Computed values

1. Bi2 S1 Se2 [Pnma, orthorhombic]: HSE06 cell volume 561.9 Å³, number of formula units Z 4
2. Hf2V5Ni3 [Pmma]: r2SCAN unit-cell volume 281.8 Å³, number of formula units Z 2
3. Cs3 K1 O8 Os2 [P-3m1, trigonal]: r2SCAN volume of the conventional unit cell (14 atoms) 302.3 Å³, volume per atom 21.59 Å³
4. KFeIrP2 [I-4m2]: r2SCAN cell volume 197.2 Å³, number of formula units Z 2, volume per atom 19.72 Å³
5. Cl8 Hf3 Na2 [R3m, rhombohedral]: r2SCAN unit cell volume (hexagonal axes, Z = 3) 892.4 Å³
6. C1 F7 N1 [Cm, monoclinic]: HSE06+D3 volume of the unit cell (Z = 2) 288.0 Å³
7. Co2 Fe1 Pb1 [Fm-3m, cubic]: HSE06 volume of the unit cell 230.8 Å³, number of formula units Z 4
8. Hf2 V1 W1 [Fm-3m, cubic]: optPBE-vdW unit cell volume (Z = 4) 297.8 Å³, volume per atom 18.61 Å³
9. Ge1 Mn1 Pt1 [Pnma, orthorhombic]: r2SCAN unit cell volume (Z = 4) 194.2 Å³, volume per atom 16.18 Å³
10. S1 Se1 Zr1 [P3m1, trigonal]: HSEsol cell volume V 72.60 Å³, number of formula units Z 1
11. Cl2 Cu3 O4 Ra2 [I4/mmm, tetragonal]: r2SCAN+U unit cell volume (22 atoms) 458.0 Å³, volume per atom 20.82 Å³
12. strontium iodide (SrI2) [P2_1/c, monoclinic]: vdW-DF3-opt2 cell volume (12 atoms) 487.3 Å³
13. anti-CdI2-type dititanium oxide: PBEsol unit cell volume (Z = 1) 35.67 Å³, volume per atom 11.89 Å³
14. Bi1 Sb2 Se5 [P-3m1, trigonal]: r2SCAN+rVV10 unit cell volume 1319 Å³, number of atoms in the cell 48
15. strontium chromate (SrCrO4) [P2_1/c, monoclinic]: rVV10 conventional cell volume (24 atoms) 349.2 Å³
16. Ag1 Al1 Pt1 Ru1 [F-43m, cubic]: HSEsol (remark: doubtful) cell volume (Z = 4) 239.1 Å³